| formula | space group | functional | result |
|---|---|---|---|
| monoclinic V₂CrO₅ | C2/c | DFT-r2SCAN | cell volume (32 atoms) 321.6 Å³ |
| trigonal Be₂LiRbAs₂ | P3̄m1 | DFT-r2SCAN | unit cell volume 118.1 Å³; number of formula units Z 1 |
| cubic Zn₃Mn₂Mg₃ | Pn3̄m | DFT-r2SCAN | volume of the conventional unit cell 261.0 Å³; number of atoms in the cell 16 |
| La2CdZnP2O2 | P-4m2 | DFT-PBEsol | cell volume V 146.7 Å³; number of formula units Z 1; volume per atom 18.33 Å³ |
| rhombohedral YKO₂ | R3̄m | DFT-PBEsol | unit cell volume (hexagonal axes) 188.9 Å³; number of formula units Z 3 |
| rhombohedral Mg₅Be₂S₄Se₃ | R3m | PET-MAD-S 1.6+D3(BJ) (machine-learned potential) | conventional cell volume (hexagonal axes, Z = 3) 895.8 Å³; volume per atom 21.33 Å³ |
| trigonal RhBaO₆Br | P312 | DFT-HSE06 | unit cell volume (Z = 1) 128.0 Å³; volume per atom 14.23 Å³ |
| Fe3Zn | P63/mmc | DFT-r2SCAN | cell volume V (Z = 2) 97.60 Å³ |
| rhombohedral In₂Zn₃Se₆ | R3 | WC | volume of the unit cell (hexagonal axes) 839.9 Å³; number of formula units Z 3 |
| B8 magnesium telluride | - | DFT-r2SCAN | unit cell volume 105.3 Å³; number of atoms in the cell 4 |
| rhombohedral Nb₂Li₁₆N₈O | R3̄ | PET-OMat-S (machine-learned potential) | unit-cell volume (hexagonal axes, Z = 3) 789.0 Å³ |
| orthorhombic KCN (potassium cyanide) | Pmmn | DFT-HSE06 | unit-cell volume (Z = 2) 138.8 Å³ |
| rock-salt MgS | Fm-3m | revPBE | volume of the conventional unit cell (Z = 4) 146.3 Å³ |
| orthorhombic AuNa₄Br₃ | Cmmm | DFT-HSE06 | volume of the conventional unit cell 436.0 Å³; number of formula units Z 2 |
| triclinic FeTeCl₇ | P1 | r²SCAN+D3(BJ) | conventional cell volume 505.3 Å³; number of formula units Z 2 |
| trigonal TiHf₂Te₆ | P3̄m1 | vdW-DF-cx | conventional cell volume (9 atoms) 249.9 Å³; volume per atom 27.77 Å³ |